First-principles data

| compound | symmetry | case | method | remark | surface energy [J/m2] |
|---|---|---|---|---|---|
| RhCoCu2Al6 | P3m1 | (11-20) surface, 4.1 Å film | vdW-DF | doubtful: it includes the strain energy of another functional's geometry | 1.40 |
| Rb5SiO5H(11-2) slab | C2/m, no. 12 | - | r²SCAN | - | 0.31 |
| Co3NiAlSi3 | R3 | (3-1-21) surface, no spin | r²SCAN | - | 2.33 |
| WCu4Al3 | P4/mmm | (110) surface, 9.7 Å film | EAM (force field) | - | 1.57 |
| Ni2MgAs(010) slab | Cmcm, no. 63 | film thickness 4.8 Å | r²SCAN | - | 1.15 |
| CrAl3 | Pm-3m | (221) surface | r²SCAN | - | 1.35 |
| ZrSc2N2(01-18) slab | R-3m, no. 166 | - | r2SCAN+rVV10 | - | 1.70 |
| MgSr5(10-10) slab | R32, no. 155 | film thickness 4.0 Å | vdW-DF-C09 | doubtful: it includes the strain energy of another functional's geometry | 0.70 |
| Fe8N(001) slab | I4/mmm, no. 139 | top layer a half-occupied layer of Fe, then Fe | r²SCAN | - | 2.43 |
| TlSc2S(10-14) slab | R-3m, no. 166 | - | r²SCAN | - | 0.79 |
| Sr2CoOsO6 | I4/m | (100) surface, 11.0 Å film | GGA-PBEsol | doubtful | 1.13 |
| ZnCdGe2Sb4(101) slab | I-4, no. 82 | - | r²SCAN | - | 0.54 |
| gamma-CuBr | F-43m | (311) surface | r2SCAN+rVV10 | may be polar | 0.32 |
| Ba2KO(010) slab | Cmme, no. 67 | - | r2SCAN+rVV10 | - | 0.19 |
| Au4Mn(101) slab | I4/m, no. 87 | top layer Au, then Au and Mn | r²SCAN | - | 1.28 |
| In2CuAgTe2Se2(20-1) slab | C2, no. 5 | - | r2SCAN+rVV10 | - | 0.43 |
| TaKO2(10-10) slab | P63/mmc, no. 194 | - | r²SCAN | - | 1.09 |
| InRa2Sb2F(211) slab | P42/mcm, no. 132 | - | r2SCAN+rVV10 | - | 0.55 |
| Ti4HfN4(310) slab | I4/m, no. 87 | - | r²SCAN | - | 1.61 |
| SnBeAsP(10-1) slab | Cc, no. 9 | - | r²SCAN | - | 0.95 |
| rhombohedral AlLaO3(12-32) slab | R-3c, no. 167 | - | r²SCAN | - | 1.57 |
| HfTaNb14 | Cmmm | (010) surface | r²SCAN | - | 2.19 |
| Ta2Ho2C3(20-1) slab | C2/m, no. 12 | - | r²SCAN | - | 2.08 |
| BaNi2V2O8 | R-3 | (01-12) surface | r2SCAN+U | - | 0.73 |
| PbNi6Y12(100) slab | Im-3, no. 204 | - | r²SCAN | - | 1.21 |
| Sc3CS2(010) slab | Immm, no. 71 | top layer Sc3CS2, then Sc3CS2 | r²SCAN | - | 0.75 |
| hexagonal Laves phase Al2Hf(0001) slab | - | - | r²SCAN | - | 1.70 |
| Mn6ZnGaN2 | Fm-3m | (111) surface | r²SCAN | - | 1.54 |
| ZnCN2 | I-42d | (110) surface | r²SCAN | - | 0.42 |
| CuNiSrP2(112) slab | I-4m2, no. 119 | spin-paired calculation | r²SCAN | - | 0.82 |
| Fe2ZnCu6Pb3S12(116) slab | I-4, no. 82 | - | r²SCAN | - | 0.34 |
| CaIrO3 | Pnma | (001) surface, 10.5 Å film | r²SCAN | - | 1.64 |